## chalcopyrite As2GeMg
DFT (PBEsol) results
remark: without LO-TO splitting
highest optical phonon frequency at Γ: 288 cm^-1